{"formula": "V5O6", "sg": "P-1", "case": "element: Li", "xc": "the filling of voids (a learned potential's choice of filling)", "Li atoms taken up per formula unit": 1}